Computed values

tetragonal ZrTiZn (P4/nmm) by HSE06 hybrid DFT → unit cell volume (Z = 2) 110.0 Å³
orthorhombic ordered BaSe0.25Te0.75 (Cmmm) by DFT (PBEsol) → unit cell volume 641.7 Å³, number of atoms in the cell 16
orthorhombic CsRb3Rh2Sb4 (Amm2) by MACE-MPA-0 (machine-learned potential) → unit cell volume 730.7 Å³, number of formula units Z 2
hexagonal Li10N3Br (P-6m2) by HSE06 hybrid DFT → unit cell volume (14 atoms) 178.8 Å³
n = 2 Ruddlesden–Popper Sr3Ti2O7 by MACE-MPA-0 (machine-learned potential) → unit cell volume (24 atoms) 318.7 Å³
hexagonal KZn4SnAs2 (P-6m2) by r2SCAN meta-GGA → unit cell volume (Z = 1) 182.3 Å³
cubic NaPtBi (P213) by r2SCAN meta-GGA → unit cell volume (Z = 4) 318.8 Å³, volume per atom 26.57 Å³
tetragonal Ti6BiSb (P-4m2) by DFT (PBE) → unit cell volume 292.0 Å³, number of atoms in the cell 16
TiTa2O7 (P-1) by HSE06 hybrid DFT → unit cell volume (Z = 6) 794.4 Å³
rhombohedral BiSi2O4 (R-3m) by r²SCAN+rVV10 → unit cell volume (hexagonal axes, Z = 6) 871.5 Å³, volume per atom 20.75 Å³
RbOs2S6 (Fd-3m) by DFT (PBEsol) → unit cell volume 1691 Å³, number of formula units Z 8
orthorhombic YGeBi (Cmcm) by HSE06 hybrid DFT → unit cell volume (Z = 4) 304.6 Å³
trigonal Hf3FeCo2 (P-3m1) by MACE-MPA-0 (machine-learned potential) → unit cell volume (12 atoms) 186.8 Å³
trigonal LiSrIrF6 (P312) by r2SCAN meta-GGA → unit cell volume 126.5 Å³, number of atoms in the cell 9
Pt5Ni3 (R-3m) by SevenNet-0 (machine-learned potential) → unit cell volume (hexagonal axes, 24 atoms) 336.8 Å³, volume per atom 14.03 Å³
triclinic C6H14N2Te10 (P-1) by rVV10 → unit cell volume (32 atoms) 572.9 Å³, volume per atom 17.90 Å³
NdCd2 (Fd-3m) by DFT (PBE) → unit cell volume (Z = 8) 614.9 Å³
monoclinic Ni2Rh2Ir5 (C2/m) by r2SCAN meta-GGA → unit cell volume 241.7 Å³, number of atoms in the cell 18, volume per atom 13.43 Å³
trigonal Ba3Pb2Nb4O15 (P3m1) by HSE06 hybrid DFT → unit cell volume 335.4 Å³, number of atoms in the cell 24
B2 NiGa (Pm-3m) by r²SCAN+D4 → unit cell volume 23.56 Å³, number of atoms in the cell 2
W2TiSi2C5 (R3m) by r²SCAN+rVV10 → unit cell volume (hexagonal axes) 354.7 Å³, number of atoms in the cell 30
monoclinic Li2PbO3 (C2/c) by r2SCAN meta-GGA → unit cell volume (Z = 4) 301.9 Å³
orthorhombic Ta2NbW5 (Fmmm) by r2SCAN meta-GGA → unit cell volume 529.0 Å³, number of formula units Z 4
tetragonal double perovskite Sr2GaSbO6 by HSE06 hybrid DFT → unit cell volume (20 atoms) 243.2 Å³, volume per atom 12.16 Å³
Heusler ScNi2Ga by DFT-LDA → unit cell volume (Z = 4) 204.1 Å³, volume per atom 12.76 Å³
tetragonal AlInSb2 (P-4m2) by DFT (PBE) → unit cell volume 132.3 Å³, number of formula units Z 1
cubic CsRbTe (F-43m) by r2SCAN meta-GGA → unit cell volume 676.1 Å³, number of formula units Z 4
rhombohedral Na3Tl3NiBr8 (R-3m) by r²SCAN+U+rVV10 → unit cell volume (hexagonal axes) 1398 Å³, number of atoms in the cell 45
rhombohedral KUF6 (R-3) by r2SCAN meta-GGA → unit cell volume (hexagonal axes) 376.5 Å³, number of formula units Z 3, volume per atom 15.69 Å³
Fe4Co4Si3 (I-4m2) by r2SCAN meta-GGA → unit cell volume 250.8 Å³, number of atoms in the cell 22, volume per atom 11.40 Å³
monoclinic AlInBi4Se8 (P2/m) by DFT (PBEsol) → unit cell volume 363.0 Å³, number of atoms in the cell 14
CuCr2S4 (Fd-3m) by DFT (PBEsol) → unit cell volume (56 atoms) 908.1 Å³, volume per atom 16.22 Å³